Task: estimate the DFT (PBEsol) result for VMoO5 in I4mm.
Answer: unit-cell volume 227.9 Å³ and number of atoms in the cell 14

Q: What does r2SCAN+D3(BJ) give for Li2Nb4O11 in C2/m?
A: The unit-cell volume is 445.8 Å³ and the number of formula units Z is 2.

Q: What does DFT (PBEsol) give for Cd5SSeTe3 in Cm?
A: The unit-cell volume (20 atoms) is 617.4 Å³.

Q: What does DFT (r2SCAN) give for FeB-type HfB in Pnma?
A: The unit-cell volume is 103.2 Å³ and the number of formula units Z is 4.

Task: estimate the MACE-MPA-0 (machine-learned potential) result for PbCdSe2 in P3m1.
Answer: unit-cell volume 140.1 Å³ and number of atoms in the cell 4

Task: estimate the DFT (LDA) result for Al3As2Sb in Cm.
Answer: unit-cell volume (24 atoms) 589.5 Å³

Task: estimate the r2SCAN+U+rVV10 result for Rb2CuBr4 in P4/mmm.
Answer: unit-cell volume 252.2 Å³ and number of formula units Z 1

Task: estimate the DFT (r2SCAN) result for CdPt2Ga in Fmmm.
Answer: unit-cell volume 254.2 Å³ and number of atoms in the cell 16

Q: What does HSEsol give for Y6CuAuAl4 in I4/mmm?
A: The unit-cell volume (24 atoms) is 541.8 Å³.

Task: estimate the RPBE result for PtAs2 in Pnnm.
Answer: unit-cell volume (Z = 2) 117.3 Å³ and volume per atom 19.55 Å³

Task: estimate the DFT (r2SCAN) result for Pt3Sn2Bi in Cmcm.
Answer: unit-cell volume 508.1 Å³, number of atoms in the cell 24 and volume per atom 21.17 Å³

Task: estimate the MACE-MPA-0 (machine-learned potential) result for Bi4PO4Br in C2/m.
Answer: unit-cell volume (Z = 2) 409.5 Å³

Q: What does r2SCAN+rVV10 give for scheelite-type SrMoO4 in I41/a?
A: The unit-cell volume (Z = 4) is 345.4 Å³ and the volume per atom is 14.39 Å³.

Q: What does hybrid DFT (HSE06) give for GaAlSe2 in I4/mcm?
A: The unit-cell volume is 379.2 Å³, the number of atoms in the cell is 16 and the volume per atom is 23.70 Å³.

Q: What does r2SCAN+rVV10 give for CsBa3I6 in P2_1/m?
A: The unit-cell volume (Z = 2) is 954.2 Å³.

Q: What does SevenNet-l3i5 (machine-learned potential) give for BaSr3O3 in Ima2?
A: The unit-cell volume is 790.6 Å³ and the number of atoms in the cell is 28.

Task: estimate the DFT (PBEsol) result for Sc6GeTe4S in C2/m.
Answer: unit-cell volume 540.9 Å³ and number of atoms in the cell 24

Task: estimate the SevenNet-l3i5+D3(BJ) (machine-learned potential) result for Li2ZnGeS4 in C2.
Answer: unit-cell volume 311.0 Å³ and number of formula units Z 2

Task: estimate the DFT (PBEsol) result for Sn2CGe in P6_3mc.
Answer: unit-cell volume 173.9 Å³, number of formula units Z 2 and volume per atom 21.74 Å³

Q: What does DFT (r2SCAN) give for BaTc2Ge2 in I4/mmm?
A: The unit-cell volume is 219.7 Å³ and the number of atoms in the cell is 10.

Task: estimate the DFT (PBE) result for Zr2In3Al3 in P-4m2.
Answer: unit-cell volume 159.9 Å³ and number of formula units Z 1

Q: What does r2SCANh give for Sr2SeS in R-3m?
A: The unit-cell volume (hexagonal axes) is 349.2 Å³, the number of formula units Z is 3 and the volume per atom is 29.10 Å³.

Task: estimate the DFT (PBEsol) result for TiB in Pnma.
Answer: unit-cell volume (8 atoms) 83.17 Å³ and volume per atom 10.40 Å³

Q: What does DFT (PBEsol) give for Cd3Sn2Te5 in C2/m?
A: The unit-cell volume (20 atoms) is 568.0 Å³ and the volume per atom is 28.40 Å³.